TaNbCN (I4̄m2, no. 119); PBEsol (remark: doubtful: the cell and its end members may not have kept one structure); energy of mixing from Nb2CN and Ta2CN in the P4/mmm structure: -7.071 meV/atom